[r2SCAN] lanthanum platinum zinc germanide La2PtZn3Ge4 (space group P-4m2, tetragonal): density of states at the Fermi energy including spin-orbit interaction = 0.29 per eV per atom
[r2SCAN+rVV10] barium strontium telluride Ba3SrTe4 (space group Cmmm, orthorhombic), at a temperature of 300 K: third-order force as a percentage of the second-order force for classical thermal displacements = 20, percentage contribution of four-phonon processes to the scattering of heat-carrying phonons = 15, 100 × κ_C/(κ_P + κ_C) = 3
[HSE06 + spin-orbit coupling] Ag2BeGeS4 (space group I-4, tetragonal), conduction electrons: S at carrier concentration 1e+18 cm⁻³ and T = 900 K = -508 μV/K, S at carrier concentration 1e+19 cm⁻³ and T = 900 K = -318 μV/K, S at carrier concentration 1e+20 cm⁻³ and T = 900 K = -174 μV/K, S at carrier concentration 1e+21 cm⁻³ and T = 900 K = -84 μV/K
[r2SCAN] HfC on H-terminated diamond(001): interface energy = 1.91 J/m²
[r2SCAN] Mg14HfCu intermetallic (space group Amm2, orthorhombic): Mg–Cu nearest-neighbor distance = 2.88 Å, nearest-neighbour Mg–Mg distance = 2.94 Å, Mg–Hf nearest-neighbor distance = 3.03 Å
[HSE06] cubic O2Zn, F_O center (remark: further charges may be stable): charge-state transition level (0/1-) referenced to the VBM = 1.08 eV, charge-state transition level (0/1-) under the CBM = 3.39 eV
[HSE06] sodium actinium bismuth selenide Na3AcBi2Se6 (space group C2/m, monoclinic): calculated minimum direct band gap = 2.82 eV, calculated band-gap energy (incl. SOC) = 1.94 eV, calculated smallest direct gap including spin–orbit coupling (SOC) = 2.13 eV
[r2SCAN] cadmium beryllium sulfide Cd3BeS4 (space group I-42m, tetragonal): volume per atom = 22 A^3/atom
[r2SCAN+rVV10] Ge34Si31Se35 glass (remark: a learned potential made the glass): mass density (ρ) = 4.07 g/cm³
[r2SCAN + spin-orbit coupling] silver cadmium aluminum telluride AgCdAlTe3 (space group Cm, monoclinic) (remark: The undoped crystal's own electrons and holes change the coefficient by 10 μV/K or more up to 10¹⁸ per cm³ at 900 K, and the second set's often at heavier doping and lower temperature too. Those values hang on the gap, and on giving electrons and holes the same relaxation time. r2SCAN usually makes a gap too narrow. HSE06 gives these bands a gap of 1.22 eV): intrinsic S at T = 600 K (DOS scattering model) = -723 μV/K, intrinsic S at T = 900 K (DOS scattering model) = -477 μV/K
[r2SCAN + spin-orbit coupling] NbFeRuGa (space group F-43m): magnetocrystalline anisotropy K = 0.041 MJ/m³, magnetocrystalline energy = 0.014 meV per magnetic atom
[DD-RSH-CAM] Al2AsSb (space group P-4m2, tetragonal), Sb_Al center: lattice reorganization energy λ (e⁻ capture, initial q = +2) = 0.23 eV, average phonon energy ⟨ħω⟩ for electron trapping at a defect of charge +2 = 26 meV, free-to-bound emission linewidth at 300 K (electron capture in charge state +2) = 0.27 eV
[PBEsol] AsNbO5 (space group P4/nmm, tetragonal): effective mass of electrons = 0.49 m_0
[r2SCAN+rVV10, harmonic] OSSb2Se (space group C2/m, monoclinic): lowest Γ-point optical phonon frequency (r2SCAN, negative if imaginary) = 29 1/cm, largest vibrational wavenumber at the Brillouin-zone centre (r2SCAN, LO shift omitted) = 610 1/cm, r2SCAN minimum phonon frequency ω_min over cell-doubling modes (< 0 if imaginary) = -6 1/cm, highest phonon frequency calculated with r2SCAN = 641 1/cm
[PBE] B1 CsF: polycrystalline shear modulus G = 9.54 GPa, E (polycrystalline average) = 24.8 GPa, orientation-averaged Poisson's ratio = 0.301, single-crystal elastic constant C11 = 37.4 GPa, single-crystal elastic constant C12 = 12.5 GPa, single-crystal elastic constant C13 = 12.5 GPa [measured: shear modulus 9.61 GPa (NaCl structure, polycrystal, 298 K, Voigt-Reuss-Hill average of single-crystal constants, from single-crystal elastic constants), Young's modulus 25.41 GPa (NaCl structure, polycrystal, 298 K, Voigt-Reuss-Hill average of single-crystal constants, from single-crystal elastic constants), Poisson's ratio 0.323 (NaCl structure, polycrystal, 298 K, Voigt-Reuss-Hill average of single-crystal constants, from single-crystal elastic constants), C11 44.06 GPa (NaCl structure, single crystal, 298 K, adiabatic, ultrasonic), C12 13.8 GPa (NaCl structure)]
[r2SCAN] B2 AlCo: shear modulus μ = 137 GPa, Young's modulus = 327 GPa, Poisson ratio = 0.19, calculated density = 6.27 g/cm³, bulk modulus under hydrostatic loading = 177 GPa, Ranganathan–Ostoja-Starzewski anisotropy index = 0.17 [measured: Young's modulus 294 GPa (B2), density 6.14 g/cm³ (B2, from lattice parameters), bulk modulus 162 GPa (CsCl type)]